Calculated properties

Task: estimate the r2SCAN+U result for Fe3 Ni1 O24 P6 Sn2 in R3.
Answer: energy above hull 86 meV/atom, density 3.92 g/cm³ and formation energy with spin-orbit coupling -2.127 eV/atom

Q: What does DFT (r2SCAN) give for C2 Eu1 Na1 O6 in Pmc2₁?
A: The energy above hull is 0.0 meV/atom, the cohesive energy is 5.68 eV/atom and the density is 4.31 g/cm³.

Task: estimate the r2SCAN+U result for Cu1 Hg2 O6 Te1 in C2/m.
Answer: energy above hull 50 meV/atom, density 9.23 g/cm³ and formation energy with spin-orbit coupling -0.792 eV/atom

Q: What does DFT (r2SCAN) give for Ca3 O7 Sn2 in Cmcm?
A: The energy above hull is 58 meV/atom, the cohesive energy is 5.30 eV/atom, the density is 4.95 g/cm³ and the formation energy with spin-orbit coupling is -2.573 eV/atom.

Q: What does DFT (r2SCAN) give for BiCuNiS3 in P212121?
A: The energy above hull is 0.0 meV/atom, the cohesive energy is 3.69 eV/atom, the density is 6.19 g/cm³ and the formation energy with spin-orbit coupling is -0.370 eV/atom.
In experiments on BiCuNiS3 (P212121), the density is 6.07 g/cm³ (mückeite).

Q: What does DFT (r2SCAN) give for PdB2O4 in I-42d?
A: The energy above hull is 0.0 meV/atom, the cohesive energy is 5.97 eV/atom and the density is 4.91 g/cm³.
In the lab, it shows a density of 4.92 g/cm³ (CuB2O4 type, single crystal, calculated from lattice parameters, X-ray).

Task: estimate the r2SCAN+rVV10 result for At1 Bi1 Se1 in P3m1.
Answer: energy above hull 0.0 meV/atom, density 7.76 g/cm³ and formation energy with spin-orbit coupling -0.286 eV/atom

Q: What does r2SCAN+rVV10 give for RbKMg2P2 in P4mm?
A: The energy above hull is 4 meV/atom, the cohesive energy is 2.88 eV/atom and the density is 2.55 g/cm³.

Q: What does r2SCAN+U give for Cd1 F6 Fe1 K2 in I4/mmm?
A: The energy above hull is 15 meV/atom and the density is 3.89 g/cm³.

Task: estimate the DFT (r2SCAN) result for Am1 Ca2 O6 Sb1 in Pc.
Answer: energy above hull 0.0 meV/atom, cohesive energy 5.37 eV/atom, density 6.71 g/cm³ and formation energy with spin-orbit coupling -2.776 eV/atom

Task: estimate the r2SCAN+rVV10 result for Ag1 K1 Pa1 Se3 in Cmcm.
Answer: energy above hull 0.0 meV/atom, cohesive energy 4.50 eV/atom, density 6.17 g/cm³ and formation energy with spin-orbit coupling -1.315 eV/atom

Q: What does r2SCAN+U give for Ti2O3 in Cc?
A: The energy above hull is 68 meV/atom and the density is 4.18 g/cm³.
In experiments on Ti2O3 (corundum, R-3c), the density is 4.574 g/cm³ (298 K, X-ray diffraction).

Task: estimate the r2SCAN+rVV10 result for Ba2SeS6 in P-1.
Answer: energy above hull 109 meV/atom, cohesive energy 3.91 eV/atom and density 3.66 g/cm³

Q: What does r2SCAN+rVV10 give for Cd1 H2 I2 in I4/mcm?
A: The energy above hull is 23 meV/atom, the cohesive energy is 2.19 eV/atom, the density is 4.52 g/cm³ and the formation energy with spin-orbit coupling is -0.397 eV/atom.

Q: What does DFT (r2SCAN) give for La2 Nd1 O4 Pr1 Se3 in Amm2 (remark: 4f levels left out)?
A: The energy above hull is 0.0 meV/atom and the density is 6.28 g/cm³.

Q: What does DFT (r2SCAN) give for K1 Na1 O6 Pa2 in R3?
A: The energy above hull is 25 meV/atom, the cohesive energy is 6.49 eV/atom, the density is 6.57 g/cm³ and the formation energy with spin-orbit coupling is -3.339 eV/atom.

Task: estimate the DFT (r2SCAN) result for Mg1 P1 S4 Tl1 in P2₁/m.
Answer: energy above hull 32 meV/atom, cohesive energy 3.47 eV/atom, density 3.94 g/cm³ and formation energy with spin-orbit coupling -0.735 eV/atom

Task: estimate the r2SCAN+rVV10 result for Ag1 Cs1 I3 K1 in P2₁/m.
Answer: energy above hull 27 meV/atom, cohesive energy 2.77 eV/atom, density 4.19 g/cm³ and formation energy with spin-orbit coupling -1.219 eV/atom

Task: estimate the DFT (r2SCAN) result for Ge2 O7 Sn1 Zr1 in C2.
Answer: energy above hull 94 meV/atom, cohesive energy 5.52 eV/atom, density 5.16 g/cm³ and formation energy with spin-orbit coupling -2.188 eV/atom

Q: What does r2SCAN+U give for CuMgV2O7 in P2/c?
A: The energy above hull is 10 meV/atom and the density is 3.68 g/cm³.

Q: What does r2SCAN+rVV10 give for AgIBr4 in C2/c?
A: The energy above hull is 20 meV/atom, the cohesive energy is 1.92 eV/atom, the density is 4.70 g/cm³ and the formation energy with spin-orbit coupling is -0.161 eV/atom.

Task: estimate the r2SCAN+rVV10 result for Al2 I8 K1 Tl1 in R-3.
Answer: energy above hull 31 meV/atom, cohesive energy 2.78 eV/atom, density 4.26 g/cm³ and formation energy with spin-orbit coupling -0.889 eV/atom

Task: estimate the r2SCAN+rVV10 result for Ca1 Mg1 Rb2 Sb2 in P-4m2.
Answer: energy above hull 6 meV/atom, cohesive energy 2.74 eV/atom, density 3.61 g/cm³ and formation energy with spin-orbit coupling -0.857 eV/atom

Task: estimate the r2SCAN+U result for In2 Mg1 O6 V1 in P1.
Answer: energy above hull 65 meV/atom and density 5.92 g/cm³